Compound, Symmetry, Method, Result
SnLu₂Te₄, Fd-3m, r2SCAN+rVV10, ρ 6.41 g/cm³; energy relative to competing phases 106 meV atom⁻¹; E_coh per atom 4.32 eV/atom
BeRu₃, Cmcm, DFT (r2SCAN), ρ 10.79 g/cm³; E_coh per atom 5.73 eV/atom; N(EF) 0.673 per eV per atom
AuAgGd, Imm2, DFT (r2SCAN), ρ 11.62 g/cm³; E_coh per atom 3.99 eV/atom; N(EF) 0.62 per eV per atom
MnMg₄O₅, R-3m, r2SCAN+U, ρ 4.00 g/cm³; energy relative to competing phases 11 meV atom⁻¹
D019 WIr3, P63/mmc, DFT (r2SCAN), ρ 21.86 g/cm³; E_coh per atom 7.70 eV/atom; N(EF) 0.50 per eV per atom
AuNa₂, I4/mcm, DFT (r2SCAN), ρ 5.40 g/cm³; energy relative to competing phases -13 meV atom⁻¹; E_coh per atom 2.14 eV/atom; N(EF) 0.29 per eV per atom
Ta₂Si₂CN₄, P-3m1, DFT (LDA), ρ 8.58 g/cm³; N(EF) 0.16 per eV per atom
ThCuNSe, P4/nmm, r2SCAN+rVV10, ρ 9.06 g/cm³; energy relative to competing phases -21 meV atom⁻¹; E_coh per atom 5.97 eV/atom